Simulation summary

BLYP predicts that Aurivillius-phase Nb$_2$Bi$_2$SrO$_9$ (Cmc2$_1$) has a frequency of the highest optical mode at Γ with LO–TO splitting of 819 1/cm.
revPBE gives normal spinel Fe$_2$ZnO$_4$ a frequency of the highest optical mode at Γ with LO–TO splitting of 582 1/cm.
AM05 predicts that monoclinic CuO (remark: the same as without the splitting, since it is a metal in AM05) has a frequency of the highest optical mode at Γ with LO–TO splitting of 539 1/cm.
r2SCAN+D3 gives monoclinic GdK$_3$F$_6$ (P2$_1$/c) (remark: with HSE06's ε∞) a frequency of the highest optical mode at Γ with LO–TO splitting of 464 1/cm.
PBE+D3 predicts that monoclinic CuBa$_2$TeO$_6$ (C2/m) has a frequency of the highest optical mode at Γ with LO–TO splitting of 644 1/cm.